First-principles data

| Crystal | Space group | Functional | Volume [Å³ per atom] |
|---|---|---|---|
| Na3(BF4)F2 | P21/m | r2SCAN+rVV10 | 11.8 |